{"formula": "Bi2(SO4)3", "sg": "C2/c", "xc": "DFT-r2SCAN", "volume of the unit cell [Å³]": 971.0, "number of formula units Z": 4, "volume per atom [Å³]": 14.28}